Computed values

According to DFT (r2SCAN), VMoNi₄ in C2/m, monoclinic has a λ at the reflectance dip of 660 nm and a minimum reflectance of the dip of 60 %.
At the r²SCAN+rVV10 level, NaTi3Bi5 in P6/mmm shows a λ at the reflectance dip of 660 nm and a minimum reflectance of the dip of 40 %.
At the DFT (r2SCAN) level, Sr₄Mg₃Pd₂ in C2/m, monoclinic shows a λ at the reflectance dip of 390 nm and a minimum reflectance of the dip of 40 %.
According to DFT (r2SCAN), Ru₂GaSn in Fm3̄m, cubic has a λ at the reflectance dip of 410 nm and a minimum reflectance of the dip of 37 %.
According to r²SCAN+rVV10, La4YBi5 in I4/m has a λ at the reflectance dip of 660 nm and a minimum reflectance of the dip of 38 %.
According to DFT (r2SCAN), Ca₆InO₈ in Fm3̄m, cubic has a λ at the reflectance dip of 440 nm and a minimum reflectance of the dip of 1 %.
At the DFT (r2SCAN) level, Nb₃CuAl₃Si₂ in P6̄2m, hexagonal shows a λ at the reflectance dip of 520 nm and a minimum reflectance of the dip of 39 %.
At the DFT (r2SCAN) level, MgCuGa in P6̄2m, hexagonal shows a λ at the reflectance dip of 640 nm and a minimum reflectance of the dip of 62 %.